Calculated properties

Q: What does r²SCAN+rVV10 give for a-Si₃₁.₄Al₈.₉O₂₆.₉N₃₂.₈ (remark: a learned potential made the glass)?
A: The 300 K min. thermal conductivity (Cahill-Pohl) is 1.5 W/(m·K), the high-T Cahill-Watson-Pohl minimum thermal conductivity is 2.0 W/(m·K), the longitudinal elastic wave speed is 8.60 km s⁻¹ and the transverse sound velocity v_t is 4.97 km s⁻¹.

Q: What does r²SCAN+rVV10 give for amorphous gallium-germanium-arsenic-selenium (12 at.% Ga, 46 at.% Ge, 11 at.% As and 31 at.% Se) (remark: a learned potential made the glass; its conductivities tend to be high)?
A: The 300 K min. thermal conductivity (Cahill-Pohl) is 0.48 W/(m·K), the high-T Cahill-Watson-Pohl minimum thermal conductivity is 0.49 W/(m·K), the longitudinal elastic wave speed is 3.51 km s⁻¹ and the transverse sound velocity v_t is 2.00 km s⁻¹.

Task: estimate the r²SCAN+rVV10 result for amorphous silicon-nitrogen-oxygen (81 at.% Si, 12 at.% N and 7 at.% O, mass density 2.475 g cm⁻³) (remark: a learned potential made the glass).
Answer: 300 K min. thermal conductivity (Cahill-Pohl) 1.1 W/(m·K), high-T Cahill-Watson-Pohl minimum thermal conductivity 1.4 W/(m·K), longitudinal elastic wave speed 7.91 km s⁻¹ and transverse sound velocity v_t 4.56 km s⁻¹

Task: estimate the r²SCAN+rVV10 result for amorphous germanium-arsenic-tellurium (24 at.% Ge, 32 at.% As and 44 at.% Te) (remark: a learned potential made the glass; its conductivities tend to be high).
Answer: 300 K min. thermal conductivity (Cahill-Pohl) 0.29 W/(m·K), high-T Cahill-Watson-Pohl minimum thermal conductivity 0.29 W/(m·K), longitudinal elastic wave speed 2.44 km s⁻¹ and transverse sound velocity v_t 1.35 km s⁻¹

Q: What does r²SCAN+rVV10 give for a-Si₀.₅C₀.₅:H (8 at.% H, mass density 2.660 g cm⁻³) (remark: a learned potential made the glass)?
A: The 300 K min. thermal conductivity (Cahill-Pohl) is 1.6 W/(m·K), the high-T Cahill-Watson-Pohl minimum thermal conductivity is 2.5 W/(m·K), the longitudinal elastic wave speed is 10.0 km s⁻¹ and the transverse sound velocity v_t is 6.44 km s⁻¹.

Q: What does r²SCAN+rVV10 give for amorphous C57Si27H16 at 2.452 g/cm³ (remark: a learned potential made the glass)?
A: The 300 K min. thermal conductivity (Cahill-Pohl) is 1.7 W/(m·K), the high-T Cahill-Watson-Pohl minimum thermal conductivity is 2.6 W/(m·K), the longitudinal elastic wave speed is 9.79 km s⁻¹ and the transverse sound velocity v_t is 5.69 km s⁻¹.

Q: What does r²SCAN+rVV10 give for a-La₂₁.₄Hf₁₆.₈O₅₃.₇N₈ (remark: a learned potential made the glass)?
A: The 300 K min. thermal conductivity (Cahill-Pohl) is 0.73 W/(m·K), the high-T Cahill-Watson-Pohl minimum thermal conductivity is 0.79 W/(m·K), the longitudinal elastic wave speed is 4.37 km s⁻¹ and the transverse sound velocity v_t is 2.20 km s⁻¹.

Task: estimate the r²SCAN+rVV10 result for amorphous Sn52Si26Zn22 oxide (remark: a learned potential made the glass).
Answer: 300 K min. thermal conductivity (Cahill-Pohl) 0.95 W/(m·K), high-T Cahill-Watson-Pohl minimum thermal conductivity 1.1 W/(m·K), longitudinal elastic wave speed 5.09 km s⁻¹ and transverse sound velocity v_t 2.67 km s⁻¹

Task: estimate the r²SCAN+rVV10 result for a-Hf-Zr-Lu-Al-O (cation ratio Hf:Zr:Lu:Al = 71:11:10:8) (remark: a learned potential made the glass).
Answer: 300 K min. thermal conductivity (Cahill-Pohl) 0.91 W/(m·K), high-T Cahill-Watson-Pohl minimum thermal conductivity 1.0 W/(m·K), longitudinal elastic wave speed 4.75 km s⁻¹ and transverse sound velocity v_t 2.50 km s⁻¹

Q: What does r²SCAN+rVV10 give for a-Hf-La-Al-Zr-O (cation ratio Hf:La:Al:Zr = 37:31:25:7) (remark: a learned potential made the glass)?
A: The 300 K min. thermal conductivity (Cahill-Pohl) is 0.89 W/(m·K), the high-T Cahill-Watson-Pohl minimum thermal conductivity is 0.99 W/(m·K), the longitudinal elastic wave speed is 4.95 km s⁻¹ and the transverse sound velocity v_t is 2.57 km s⁻¹.

Q: What does r²SCAN+rVV10 give for amorphous La66Al34 oxynitride with 16% N (remark: a learned potential made the glass)?
A: The 300 K min. thermal conductivity (Cahill-Pohl) is 0.81 W/(m·K), the high-T Cahill-Watson-Pohl minimum thermal conductivity is 0.89 W/(m·K), the longitudinal elastic wave speed is 4.94 km s⁻¹ and the transverse sound velocity v_t is 2.50 km s⁻¹.

Q: What does r²SCAN+rVV10 give for a-Pb₁₈.₃O₅₇.₅Bi₁₂.₂Al₆.₁Si₅.₉ (remark: a learned potential made the glass)?
A: The 300 K min. thermal conductivity (Cahill-Pohl) is 0.46 W/(m·K), the high-T Cahill-Watson-Pohl minimum thermal conductivity is 0.47 W/(m·K), the longitudinal elastic wave speed is 2.75 km s⁻¹ and the transverse sound velocity v_t is 1.48 km s⁻¹.

Task: estimate the r²SCAN+rVV10 result for a-Si-Al-Sr-O (cation ratio Si:Al:Sr = 42:34:24) (remark: a learned potential made the glass).
Answer: 300 K min. thermal conductivity (Cahill-Pohl) 0.98 W/(m·K), high-T Cahill-Watson-Pohl minimum thermal conductivity 1.1 W/(m·K), longitudinal elastic wave speed 5.43 km s⁻¹ and transverse sound velocity v_t 3.07 km s⁻¹

Task: estimate the r²SCAN+rVV10 result for SiTiOx glass (Si:Ti = 92:8) (remark: a learned potential made the glass).
Answer: 300 K min. thermal conductivity (Cahill-Pohl) 1.0 W/(m·K), high-T Cahill-Watson-Pohl minimum thermal conductivity 1.2 W/(m·K), longitudinal elastic wave speed 5.71 km s⁻¹ and transverse sound velocity v_t 3.45 km s⁻¹

Q: What does r²SCAN+rVV10 give for amorphous Ge85Si10La5 oxide (remark: a learned potential made the glass)?
A: The 300 K min. thermal conductivity (Cahill-Pohl) is 0.77 W/(m·K), the high-T Cahill-Watson-Pohl minimum thermal conductivity is 0.82 W/(m·K), the longitudinal elastic wave speed is 4.17 km s⁻¹ and the transverse sound velocity v_t is 2.42 km s⁻¹.

Task: estimate the r²SCAN+rVV10 result for a-Si₀.₆₉₃C₀.₃₀₇:H (25 at.% H, mass density 2.187 g cm⁻³) (remark: a learned potential made the glass).
Answer: 300 K min. thermal conductivity (Cahill-Pohl) 1.3 W/(m·K), high-T Cahill-Watson-Pohl minimum thermal conductivity 1.7 W/(m·K), longitudinal elastic wave speed 7.63 km s⁻¹ and transverse sound velocity v_t 4.61 km s⁻¹